crystal	space group	functional	hull distance [meV per atom]	atomisation energy per atom [eV per atom]	electronic DOS g(EF) [per eV per atom]	bare Sommerfeld coefficient [mJ/(mol K²)]	ρ_calc [g cm⁻³]
ZrVAl	Amm2	r2SCAN meta-GGA	61	4.98	0.73	5.16	5.31
YMgPdIn	F-43m	r2SCAN meta-GGA	118	3.68	0.51	4.80	6.53